DFT results

- monoclinic Li2ScMnSe4 (space group P2/m), V_Mn^{0} center, 32-atom cell, μ_i = μ_i(pure element): r²SCAN+rVV10 (remark: doubtful: it includes the strain energy of another functional's geometry) formation energy 3.4 eV
- monoclinic PdNi7Ge2Si6 (space group Pm), Ge_Ni^{0} center (next to 2 Ni, 2 Pd and 6 Si), 32-atom cell, μ_i = μ_i(pure element): MACE-MPA-0 (machine-learned potential) formation energy 2.5 eV
- monoclinic ordered Cd0.125Hg0.125Zn0.75Te (space group Cm), Cd_i^{0} center, 32-atom cell, μ_i = μ_i(pure element): DFT (r2SCAN) formation energy 0.8 eV
- trigonal Ca3Cu2Zn2Sb4 (space group P-3m1), Zn_Cu^{0} center, 44-atom cell, μ_i = μ_i(pure element): PET-MAD-S 1.6 (machine-learned potential) formation energy 0.1 eV
- Ga7AlSe6S2 (space group P3m1), neutral Ga vacancy (site 4 of 7), 48-atom cell, from the pure elements: DFT (LDA) (remark: doubtful: it includes the strain energy of another functional's geometry) formation energy 2.7 eV
- theta-tantalum nitride, V_N^{0} center, N-rich chemical potentials: DFT (r2SCAN) formation energy 5.3 eV
- tetragonal Y2Ni4CuP3 (space group P-4m2), V_Y^{0} center, 40-atom cell, μ_i = μ_i(pure element): hybrid DFT (HSE06) (remark: doubtful: it includes the strain energy of another functional's geometry) formation energy 5.0 eV
- Ba2CaO3 (space group P-3m1), neutral O vacancy, O-rich: DFT (r2SCAN) formation energy 6.0 eV
- hexagonal Zr2In (space group P63/mmc), V_Zr^{0} center (14-fold site), Zr-rich case, periodic cell with 36 atoms: AM05 (remark: doubtful: it includes the strain energy of another functional's geometry) formation energy 2.1 eV